Calculated properties

[DFT-r2SCAN] Cs2TaCl4I2 [I4/mmm]: cell volume = 645.5 Å³, number of atoms in the cell = 18
[DFT-HSE06] La2Sn3O9 [P63/mmc]: cell volume (Z = 2) = 422.2 Å³, volume per atom = 15.08 Å³
[DFT-r2SCAN] Sr3Ga2O6 [R-3m]: cell volume V (hexagonal axes) = 1609 Å³, number of formula units Z = 9
[DFT-PBE] SnMgTe2 [R-3m]: unit-cell volume (hexagonal axes) = 365.1 Å³, number of atoms in the cell = 12